Calculated properties

Calculations on Ba2IrH5 (I4mm) with r2SCAN yield an energy above the convex hull of 1 meV atom⁻¹, an energy of cohesion of 3.53 eV per atom, a crystallographic density D_x of 5.98 g cm⁻³ and a heat of formation with spin-orbit effects included of -0.668 eV per atom.
Calculations on MnAlCrO4 spinel (Imma) with r2SCAN+U shifted to the HSE06 gap yield an a-axis refractive index at 589 nm of 1.98, a refractive index at 589 nm for light polarized along b of 2.02 and an index of refraction along c at a wavelength of 589 nm of 2.00.
Calculations on a substitutional niobium impurity at the molybdenum site (Nb_Mo) in Y2Mo3O12 (P-421m) (site 4e at 0.21 0.71 0.64) with r2SCAN with HSE06 band edges yield an emission FWHM at 300 K for electron capture in charge state 0 of 0.65 eV.
Calculations on a gallium antisite on the aluminum site (Ga_Al) in ordered AgGa0.5Al0.5O2 (P-3m1) (in equilibrium with the phases into which the crystal would decompose) with r2SCAN with HSE06 band edges yield an E_form at the VBM (q = 0) of 0.05 eV.
Calculations on YMn2Ge2 (I4/mmm) with LDA yield a total magnetic moment per atom of 0.69 μ_B/atom.
Calculations on SrPtGa (Pnma) with r2SCAN yield a mean imaginary part of the interband dielectric function from 800 to 2500 nm of 30.
With PBE0, we obtain for a complex of a substitutional fluorine impurity at the oxygen site and a substitutional indium impurity at the tin site (F_O–In_Sn) in rutile SnO2 (P42/mnm) a complex binding energy (positive = bound) for F_O^{+} + In_Sn^{0} -> (F_O–In_Sn)^{+} of 0.44 eV and a complex binding energy (positive = bound) for F_O^{+} + In_Sn^{-} -> (F_O–In_Sn)^{0} of 0.72 eV.
With r2SCAN+rVV10 and r2SCAN, we obtain for ZnInAlTeSe3 (P1) (remark: signs depend on the cell's orientation) an e21 component of the piezoelectric stress tensor of -0.02 C/m2, an e22 component of the piezoelectric stress tensor of -0.02 C/m2, an e23 component of the piezoelectric stress tensor of 0.01 C/m2, an e24 component of the piezoelectric stress tensor of 0.02 C/m2, an e25 component of the piezoelectric stress tensor of 0.13 C/m2 and an e26 component of the piezoelectric stress tensor of -0.02 C/m2.
With r2SCAN+U, we obtain for axinite (Ca2FeAl2HSi4BO16) a number of electrons in occupied 3p states per Si atom of 0.9, a VBM-referenced center of mass of the occupied Si 3p partial DOS of -6.20 eV, a number of electrons in occupied 2p states per B atom of 1.0, a VBM-referenced center of mass of the occupied B 2p partial DOS of -7.52 eV, a number of electrons in occupied 2p states per O atom of 5.2 and a VBM-referenced center of mass of the occupied O 2p partial DOS of -4.56 eV.
Calculations on Pb2Te5 (C2/m) with HSE06 yield a calculated smallest direct gap of 1.188 eV.
With r2SCAN+rVV10, we obtain for Ca8As5At (I-4) a number of electrons in occupied 4s states per As atom of 1.8, a VBM-referenced center of mass of the occupied As 4s partial DOS of -9.50 eV, a number of electrons in occupied 4p states per As atom of 5.0, a VBM-referenced center of mass of the occupied As 4p partial DOS of -1.38 eV, a number of electrons in occupied 6p states per At atom of 5.6 and a VBM-referenced center of mass of the occupied At 6p partial DOS of -4.57 eV.
Calculations on FeInF6 (P-31c) with r2SCAN+U yield a Fe RMS displacement per axis at 0 K of 0.041 Å, an In RMS displacement per axis at 0 K of 0.036 Å and a F RMS displacement per axis at 0 K of 0.065 Å.
With r2SCAN, we obtain for Zr4InSnC2 (P-6m2) a plasma frequency ω_p of 3.88 eV, an RMS Fermi velocity of 5.81 ×10⁵ m/s, a ρ_0λ product of 19.4 ×10⁻¹⁶ Ω m², a minimum plasma energy ħω_p of 2.72 eV, a maximum plasma energy ħω_p of 4.35 eV and a best-axis ρλ of 15.7 ×10⁻¹⁶ Ω m².
With r2SCAN+rVV10, we obtain for Ba6PdS5 (C2/m) an isochoric specific heat capacity (298 K) of 0.265 kJ/(kg K).
Calculations on Sc4As2PSe (P4/mmm) with HISS yield a calculated band gap of 0.00 eV.
Calculations on V4AuZnC2 (P-6m2) with r2SCAN yield an imaginary dielectric function ε_2 (interband only) at 3 eV of 14 and an imaginary dielectric function ε_2 (interband only) at 5 eV of 9.3.
Calculations on Nd5Ru19P12 (P-62m) with r2SCAN yield a number of electrons in occupied 5d states per Nd atom of 2.3, a band center ε_5d − E_F of occupied Nd states of -2.79 eV, a number of electrons in occupied 4d states per Ru atom of 7.4, a band center ε_4d − E_F of occupied Ru states of -2.56 eV, a number of electrons in occupied 3p states per P atom of 3.3 and a band center ε_3p − E_F of occupied P states of -4.96 eV.
Calculations on K2AlF5 (P4/mmm) with PBEsol (remark: without LO-TO splitting) yield a maximum zone-center phonon frequency (no LO-TO splitting) of 623 1/cm.
With PET-MAD-S 1.6 (machine-learned potential), we obtain for ordered Cd0.8Hg0.2Se0.2Te0.8 (I-4) (+1.2% uniaxial strain along [110]) a lowest zone-center optical phonon frequency (negative if imaginary) of 30.49 1/cm.
With r2SCAN+rVV10, we obtain for Cs2Cd3S4 (Ccce) an enthalpy of formation of -1.07 eV per atom.
Calculations on the (100) facet of Rb4P2S6·6H2O (P21/c) (terminated by half a layer of H over H, O, H, O, H, half a layer of H and Rb, from the bulk band edges) with r2SCAN yield a surface EA of 0.69 eV.
With HSE06, we obtain for a neutral palladium vacancy (V_Pd) (8-fold site) in LaPd4Zn (Cmmm) (36-atom cell) an average DOS within approximately ±0.4 eV of the Fermi level of 0.274 states/eV per atom.
With r2SCAN+rVV10, we obtain for KNdTe4 (P4/nbm) a lattice vibrational free energy at 50 K of 17 meV atom⁻¹, a lattice vibrational free energy at 100 K of 9 meV atom⁻¹, a lattice vibrational free energy at 200 K of -22 meV atom⁻¹, a lattice vibrational free energy at 298 K of -64 meV atom⁻¹, a lattice vibrational free energy at 600 K of -239 meV atom⁻¹ and a lattice vibrational free energy at 1000 K of -531 meV atom⁻¹.
Calculations on electrons in AgAlS2 (R-3m) with HSE06+SOC yield a S at carrier concentration 1e+18 cm⁻³ and T = 300 K of -499 μV/K, a S at carrier concentration 1e+19 cm⁻³ and T = 300 K of -303 μV/K, a S at carrier concentration 1e+20 cm⁻³ and T = 300 K of -126 μV/K and a S at carrier concentration 1e+21 cm⁻³ and T = 300 K of -35 μV/K.
With r2SCAN with HSE06 band edges, we obtain for a substitutional selenium impurity at the bromine site (Se_Br) in NdMoO4Br (P-1) (site 2i at 0.24 0.03 0.48, in the growth that favours it most) an E_form at the VBM (q = +3) of 0.14 eV, an E_form at the VBM (q = +2) of -0.02 eV, an E_form at the VBM (q = +1) of 0.25 eV, an E_form at the VBM (q = 0) of 1.71 eV and an E_form at the VBM (q = -1) of 3.49 eV.
With r2SCAN-L, we obtain for Ni3Te4 (R-3m) (at 15 GPa) an average DOS within approximately ±0.2 eV of the Fermi level of 0.636 states/eV per atom.
With r2SCAN with HSE06 band edges, we obtain for a bromine vacancy (V_Br) in Pb2(BO3)Br (P321) a zero-phonon line for hole capture in charge state 0 of 3.41 eV, a relaxation energy E_rel (hole capture, initial charge 0) of 0.44 eV, an average phonon energy for hole capture in charge state 0 of 50 meV, a lower bound on the HR factor for hole capture at charge 0 of 8.8, a classical hole capture barrier (q = 0) of 4.97 eV and a luminescence peak if a centre of charge 0 captures a hole radiatively of 2.97 eV.
Calculations on Ca7(CN2)3F8 (C2/m) with r2SCANh yield an enthalpy of formation of -2.62 eV per atom.
Calculations on In3AlSb2Te6 (C2/m) with PBEsol yield an enthalpy of formation of -0.20 eV per atom.
With r2SCAN, we obtain for La4In (I4/m) an enthalpy of formation of -0.29 eV per atom.
In experiments on CdS (P63mc), the surface ionisation energy is 7.21 eV. With r2SCAN, we obtain for the (311) surface of rock-salt CdS (Fm-3m) (ending in half a plane of S over Cd, from the bulk band edges) a surface ionization potential of 5.75 eV.
Calculations on KSb(PO4)2 (R-3) with r2SCAN yield an average second-order on-site IFC of K atoms of 20 N/m, an average second-order on-site IFC of Sb atoms of 634 N/m, an average second-order on-site IFC of P atoms of 1007 N/m and an average second-order on-site IFC of O atoms of 358 N/m.